Calculated properties

| crystal | space group | case | theory | result |
|---|---|---|---|---|
| C12H14CdI2N2 | C2/c, #15 | - | r2SCAN+rVV10 | avg. Bader vol. (N) 12.9 Å³; avg. Bader vol. (H) 6.1 Å³; avg. Bader vol. (Cd) 19.6 Å³; avg. Bader vol. (C) 11.0 Å³; avg. Bader vol. (I) 52.2 Å³ |
| AgInTe0.5S1.5 | I-42d | random alloy | r2SCAN+rVV10 | formation enthalpy -0.5 eV per atom |